Computed values

We ran PET-OMAD-S (machine-learned potential) on Ba₂SrS₃ (space group P3̄m1) and found that its C44 is 35.39 GPa, its Poisson's ratio from the Hill-averaged bulk and shear moduli is 0.267, its longitudinal wave speed c_L in a polycrystal is 4.388 km s⁻¹, its v_t (polycrystal) is 2.474 km s⁻¹ and its Debye temperature from elastic wave velocities is 263.5 K.
When HfZr₃Nb (space group P1̄) is calculated with r2SCAN, the hafnium electric field gradient (V_zz) is 7.20 ×10²¹ V/m², the asymmetry parameter η of the Hf EFG tensor is 0.36, the unsigned quadrupole coupling constant (QCC) of Hf is 586 MHz, the highest pure quadrupole resonance frequency of hafnium is 124 MHz, the niobium electric field gradient (V_zz) is 4.83 ×10²¹ V/m² and the asymmetry parameter η of the Nb EFG tensor is 0.76.
We ran GLLB-SC on CdHgZn2Te4 (space group Pm) and found that its hole effective mass (harmonic mean over directions) is 0.158 m_e.
When C₉H₉CuNO₂S (space group P1̄) is calculated with r2SCAN+rVV10, the shear modulus of elasticity is 5.4 GPa, the E-modulus is 14.3 GPa, the lateral contraction ratio ν is 0.33, the ρ is 1.94 g cm⁻³, the B is 13.5 GPa and the universal anisotropy index (5G_V/G_R + K_V/K_R − 6) is 3.4.